First-principles data

α-PbO (space group P4/nmm), two-dimensional structure, 3-layer; rev-vdW-DF2; cleaving energy: 0.3 J m-2
BiCoO3 (space group Pnma); r²SCAN+U; ρ_calc: 8.90 g/cm3; decomposition energy (negative if stable): 101 meV per atom
Pd₂Co (space group Immm); r²SCAN; largest atomic magnetic moment: 2.28 μ_B; saturation magnetization: 0.77 T; absolute spin polarisation at the Fermi level: 59 %; energy gain of the FM state over the most stable alternative spin configuration: 71 meV per magnetic atom
GaScN₂ (space group P3m1), with the lattice vectors of ScInN₂; HSE06; computed E_g (direct): 2.513 eV